Calculated properties

With r²SCAN, we obtain for BaLaAl (#44) a magnetic moment of 0.00 μB per atom.

With r2SCAN+rVV10, we obtain for Ba5SnS6 (#12) an elastic constant (C46) of 13.5 GPa.

With r²SCAN, we obtain for ZrVNi (#74) a magnetisation of 0.12 T and a spin polarisation at Fermi level of 16 %.

With HSE06, we obtain for C18H26CuN4O4S2 (#2) a sizes of the largest moments within atomic spheres (Cu) of 0.71 μB.